First-principles data

* GaSe$_2$ (space group P$\bar{1}$): HSE06 calculated band gap of the monolayer 1.73 eV
* thallium bromide (space group Cmcm): HSE06 calculated band gap of the monolayer 3.82 eV
* barium hexafluoroarsenate (space group P1): HSE06 calculated band gap of the monolayer 8.25 eV
* CrNbTe$_5$ (space group P2$_1$/m): r²SCAN+rVV10 calculated band gap of the monolayer 0.00 eV
* Mn2Se3S (space group P-3m1): HSE06 calculated band gap of the monolayer 0.00 eV